DFT results

| compound | space group | theory | result |
|---|---|---|---|
| W2NbTiN4 | No. 38 | AM05 | unit cell volume (Z = 2) 159.8 Å³; volume per atom 9.989 Å³ |
| AgTi2 | No. 139 | DFT (LDA) | unit cell volume 96.00 Å³; number of formula units Z 2; volume per atom 16.00 Å³ |
| RhIn2 | No. 140 | SevenNet-0 (machine-learned potential) | unit cell volume (12 atoms) 249.4 Å³; volume per atom 20.79 Å³ |
| PtSrBa | No. 156 | DFT-PBEsol | unit cell volume 120.2 Å³; number of atoms in the cell 3; volume per atom 40.06 Å³ |
| Cu2Hg2SiSe5 | C2 | r²SCAN+rVV10 | unit cell volume (40 atoms) 936.8 Å³ |
| Mn3Sc5Ca | No. 2 | DFT-r2SCAN | unit cell volume 831.2 Å³; number of atoms in the cell 36 |
| CsKTeSe | P3m1 | DFT-PBEsol | unit cell volume 166.9 Å³; number of formula units Z 1 |
| Cu2VZrGe4 | No. 99 | HSE12s | unit cell volume 121.1 Å³; number of atoms in the cell 8 |
| SrZn2Sb2 | P-3m1 | PET-OMat-S (machine-learned potential) | unit cell volume 139.8 Å³; number of formula units Z 1; volume per atom 27.95 Å³ |
| Pd6La2H | No. 225 | DFT-r2SCAN | unit cell volume (Z = 4) 601.9 Å³ |
| empressite (AgTe) | - | optB86b-vdW | unit cell volume 825.3 Å³; number of atoms in the cell 32 |
| TiNb2MoN4 | Pmm2 | mBEEF | unit cell volume 80.40 Å³; number of formula units Z 1; volume per atom 10.05 Å³ |